{"formula": "distrontium cerate", "sg": "Pbam", "case": "at 300 K", "xc": "r²SCAN", "cubic forces at classical thermal displacements percent of harmonic": 16, "four phonon percent of heat carrying phonons scattering": 6, "tunnelling percent of conductivity": 5}
{"formula": "La₂CoGaO₆", "sg": "R3̄", "case": "at 600 K", "xc": "r2SCAN+U", "cubic forces at classical thermal displacements percent of harmonic": 21, "four phonon percent of heat carrying phonons scattering": 23, "tunnelling percent of conductivity": 36}
{"formula": "Ca₂LuRuO₆", "sg": "P2₁/c", "case": "at 600 K", "xc": "r²SCAN", "cubic forces at classical thermal displacements percent of harmonic": 22, "four phonon percent of heat carrying phonons scattering": 17, "tunnelling percent of conductivity": 28}
{"formula": "tetragonal LaVO4", "sg": "I41/amd", "case": "at 600 K", "xc": "r²SCAN", "cubic forces at classical thermal displacements percent of harmonic": 20, "four phonon percent of heat carrying phonons scattering": 14, "tunnelling percent of conductivity": 11}
{"formula": "BaCaAgBi", "sg": "F4̄3m", "case": "at 300 K", "xc": "r2SCAN+rVV10", "cubic forces at classical thermal displacements percent of harmonic": 24, "four phonon percent of heat carrying phonons scattering": 20, "tunnelling percent of conductivity": 12}
{"formula": "perovskite calcium hafnium sulfide", "case": "at 600 K", "xc": "r²SCAN", "cubic forces at classical thermal displacements percent of harmonic": 25, "four phonon percent of heat carrying phonons scattering": 19, "tunnelling percent of conductivity": 27}
{"formula": "BaZnAsF", "sg": "P4/nmm", "case": "at 300 K", "xc": "r²SCAN", "cubic forces at classical thermal displacements percent of harmonic": 23, "four phonon percent of heat carrying phonons scattering": 7, "tunnelling percent of conductivity": 3}
{"formula": "KSmS2", "sg": "R-3m", "case": "at 600 K", "xc": "r2SCAN+rVV10", "cubic forces at classical thermal displacements percent of harmonic": 29, "four phonon percent of heat carrying phonons scattering": 13, "tunnelling percent of conductivity": 5}